- Ca₂C₂I [P1̄]: r²SCAN ħω_p 1.87 eV, rms band velocity at the Fermi level 3.54 ×10⁵ m/s, product of resistivity and mean free path 52.3 ×10⁻¹⁶ Ω m², lowest plasma frequency ωp 0.81 eV, largest principal plasma frequency 2.40 eV, electrical resistivity times electron mean free path (ρ·λ) for transport along the best axis 29.7 ×10⁻¹⁶ Ω m²
- Cmcm Zr3AlN(010) on Fm-3m ZrN(100): r²SCAN+rVV10 ideal work of separation 2.52 J m⁻², smallest cross-interface atomic separation 2.30 Å, ΔΦ (film relative to the substrate) 1.69 eV
- Ti6C2N [P42/mnm]: r²SCAN interband imaginary permittivity ε″ at 3 eV 14, interband imaginary permittivity ε″ at 5 eV 7.4
- Rb₄CaBr₆ [R3̄c]: HSE06 calculated Eg (direct) 5.54 eV, calculated band gap including spin-orbit coupling 5.37 eV, calculated spin-orbit-corrected direct band-gap energy 5.37 eV